Computed values

Y4GaSbTe2 [P2/m] was studied in r2SCAN+rVV10, where its Re(ε) at 633 nm equals 4.2 and its optical dielectric constant (imaginary part, 633 nm) equals 8.2.
Ir1 Ni1 Pt1 [P4/nmm] was studied in r2SCAN meta-GGA, where its Re(ε) at 633 nm equals -22 and its optical dielectric constant (imaginary part, 633 nm) equals 26.
Within r2SCAN meta-GGA, V4NiGa [Cmmm] is found to have a Re(ε) at 633 nm of -1.8 and an optical dielectric constant (imaginary part, 633 nm) of 22.
Ca3 Mg7 Zn4 [C2/m] was studied in r2SCAN meta-GGA, where its Re(ε) at 633 nm equals -17 and its optical dielectric constant (imaginary part, 633 nm) equals 9.8.
Within r2SCAN meta-GGA, BaMg6In2 [P4/mmm] is found to have a Re(ε) at 633 nm of -16 and an optical dielectric constant (imaginary part, 633 nm) of 20.
Within r2SCAN meta-GGA, Pt3 Rh4 Zn1 [C2/m] is found to have a Re(ε) at 633 nm of -27 and an optical dielectric constant (imaginary part, 633 nm) of 26.
Hf1 Mg3 Rh4 [R$\bar{3}$m] was studied in r2SCAN meta-GGA, where its Re(ε) at 633 nm equals -6.4 and its optical dielectric constant (imaginary part, 633 nm) equals 16.
Within r2SCAN meta-GGA, Ag2 Mg1 Sc2 [P4/mbm] is found to have a Re(ε) at 633 nm of -6.9 and an optical dielectric constant (imaginary part, 633 nm) of 14.
B1 Mo1 Ni1 [Pnma] was studied in r2SCAN meta-GGA, where its Re(ε) at 633 nm equals 6.6 and its optical dielectric constant (imaginary part, 633 nm) equals 31.
Cu1 Rh2 Sb1 [I4/mmm] was studied in r2SCAN meta-GGA, where its Re(ε) at 633 nm equals -1.7 and its optical dielectric constant (imaginary part, 633 nm) equals 18.
Within r2SCAN meta-GGA, CrZn8 [I4/mmm] is found to have a Re(ε) at 633 nm of -18 and an optical dielectric constant (imaginary part, 633 nm) of 26.
Bi1 Ir1 O8 Zn2 [Cmmm] was studied in r2SCAN meta-GGA, where its Re(ε) at 633 nm equals 5.6 and its optical dielectric constant (imaginary part, 633 nm) equals 8.9.
Cu15 Ni4 Pt1 [P4/mmm] was studied in r2SCAN meta-GGA, where its Re(ε) at 633 nm equals -8.0 and its optical dielectric constant (imaginary part, 633 nm) equals 19.
Within r2SCAN meta-GGA, Al1 Cu1 Ni1 [Pnma] is found to have a Re(ε) at 633 nm of -5.7 and an optical dielectric constant (imaginary part, 633 nm) of 16.
Ag1 Au1 Te1 [C2/m] was studied in r2SCAN+rVV10, where its Re(ε) at 633 nm equals 14 and its optical dielectric constant (imaginary part, 633 nm) equals 12.
Within r2SCAN meta-GGA, ScAu2 [I4/mmm] is found to have a Re(ε) at 633 nm of 13 and an optical dielectric constant (imaginary part, 633 nm) of 20.